| formula | space group | method | formation energy [eV per atom] |
|---|---|---|---|
| Ag2SbSeS2 | Cmc21 | r²SCAN+rVV10 | -0.09 |